Computed values

PBEsol predicts that ordered KSe0.5S0.5 in No. 186 has a K0 of 17 GPa.

MEAM (force field) predicts that Mn4Fe8CoNi in C2 has a K0 of 164 GPa.

MACE-MPA-0+D3(BJ) (machine-learned potential) gives Mg3HfZr2Ir3In3 in Imm2 a K0 of 163 GPa.

r2SCAN predicts that ErS2 in No. 14 has a K0 of 90 GPa.

r2SCAN gives Sc2Rh4ZnPb in No. 166 a K0 of 164 GPa.

vdW-DF-cx gives CeB6 (cerium hexaboride) in No. 221 a K0 of 174 GPa. Experiment gives CeB6 (Pm-3m) a bulk modulus of 168 GPa (CsCl-type).

r2SCAN gives Zr6IrGa2 in No. 189 a K0 of 116 GPa.

r²SCAN+rVV10 gives ThAsTe2 in Cmcm a K0 of 54 GPa.

r²SCAN+rVV10 predicts that Sn2SeS in P21/m has a K0 of 32 GPa.

r²SCAN+rVV10 predicts that AuSeO3 in No. 2 has a K0 of 32 GPa.

PBEsol predicts that ordered AlAs0.5P0.25Sb0.25 in No. 82 has a K0 of 70 GPa.

r²SCAN+rVV10 gives Ba4As3 in I-43d a K0 of 35 GPa.